Computed values

Calculations on CaRhIrAl2 (space group P4/nmm) with DFT-r2SCAN yield an energy above the hull (EAH) of 61 meV atom⁻¹, a cohesive energy Ec of 5.22 eV/atom, a density of states at the Fermi energy of 0.34 per eV per atom, a γ_bare of 4.05 mJ/(mol K²), a calculated density of 7.18 g cm⁻³ and a spin-orbit-corrected formation energy per atom of -0.840 eV/atom. With PBEsol+DMFT, we obtain for Nb2InC MAX phase (space group P63/mmc) an electronic specific-heat coefficient γ of 4.272 mJ/(mol K²). In the lab, it shows a Sommerfeld coefficient of 12.6 mJ/(mol K²) (polycrystal, low-temperature heat capacity). With PBEsol+DMFT, we obtain for Ba2NbO4 (space group I4/mmm) an electronic specific-heat coefficient γ of 12.033 mJ/(mol K²). With r2SCAN+rVV10, we obtain for RaCaAs2 (space group P-6m2) an energy above the hull (EAH) of 11 meV atom⁻¹, a cohesive energy Ec of 3.72 eV/atom, a density of states at the Fermi energy of 0.016 per eV per atom, a γ_bare of 0.16 mJ/(mol K²), a calculated density of 5.29 g cm⁻³ and a spin-orbit-corrected formation energy per atom of -1.216 eV/atom.